At the DFT-HSE06 level, TlCuMn2Cl8 (P-3) shows a calculated Eg of 0.77 eV. According to DFT-HSE06, PbEr2Se4 (Pnma) (remark: 4f levels left out) has a calculated Eg of 2.64 eV. According to DFT-HSE06, Ga2AlSb3 (No. 156) has a calculated Eg of 0.80 eV. At the MN12-SX level, LaSeBr (No. 62) (on the lattice of LaSeCl) shows a calculated Eg of 1.92 eV.